DFT results

Crystal  Space group  Theory  Result
cubic Ba2NiThO6  Fm-3m, #225  r²SCAN+U  volume of the unit cell (40 atoms) 575.6 Å³
ZrCoZn  P21/m  r2SCAN  unit cell volume 91.06 Å³; number of atoms in the cell 6
orthorhombic AgCu2Al3In  Amm2, #38  PBEsol  unit cell volume 441.2 Å³; number of formula units Z 4
delta-AuSn  -  PET-OMat-S (machine-learned potential)  cell volume 95.49 Å³; number of atoms in the cell 4